Simulation summary

With r²SCAN, we obtain for GdSn₂ (Cmcm) a size of the spin moment per gadolinium atom with spin-orbit interaction included of 7.14 Bohr magnetons.

With r²SCAN, we obtain for NbS₈Ta₄ (P6₃/mmc) a size of the spin moment per niobium atom with spin-orbit interaction included of 1.02 Bohr magnetons and a net spin magnetisation including spin-orbit coupling of 1.57 μB per formula unit.

With r²SCAN, we obtain for NaCmTiO4 (P4/nmm) an absolute local spin moment on curium including SOC of 6.16 Bohr magnetons.

With r2SCAN+rVV10, we obtain for LiNa₃Np₃Se₈ (R-3m) a size of the spin moment per neptunium atom with spin-orbit interaction included of 2.87 Bohr magnetons.

Calculations on CrFeSb₄ (P2/m) with r²SCAN yield a size of the spin moment per chromium atom with spin-orbit interaction included of 3.09 Bohr magnetons and a size of the spin moment per iron atom with spin-orbit interaction included of 1.52 Bohr magnetons.

With r2SCAN+U+rVV10, we obtain for BiCl₈Mn₂Rb (P-1) a size of the spin moment per manganese atom with spin-orbit interaction included of 4.40 Bohr magnetons.

With r2SCAN+U+rVV10, we obtain for Br₉Fr₃V₂ (P6₃/mmc) a size of the spin moment per vanadium atom with spin-orbit interaction included of 1.82 Bohr magnetons and a net spin magnetisation including spin-orbit coupling of 4.00 μB per formula unit.

Calculations on AlO₃Pu (Pm-3m) with r²SCAN yield a size of the spin moment per plutonium atom with spin-orbit interaction included of 4.48 Bohr magnetons.